{"formula": "MgZrN2", "sg": "R-3m, #166", "xc": "GGA-PBEsol", "cell volume (hexagonal axes, 12 atoms) [Å³]": 135.7}
{"formula": "Fe2Pd3Pt3", "sg": "Fmmm, #69", "xc": "SevenNet-l3i5 (machine-learned potential)", "remark": "not the ground state", "cell volume (32 atoms) [Å³]": 473.9}